Simulation summary

| crystal | system | functional | minimum direct gap minus fundamental gap (G0W0 on HSE06) [eV] |
|---|---|---|---|
| Heusler Fe2TiSi | start: HSE06 | G₀W₀@HSE06 | 0.02 |